compound & space group & functional & remark & result \\
\hline
DyCuO3 & Pnma & r2SCAN+U & 4f moments left out & magnetic moment per formula unit 0.00 μB \\
La3SCl3 & I4132 & r2SCAN+rVV10 & - & magnetic moment 0.00 μB per formula unit \\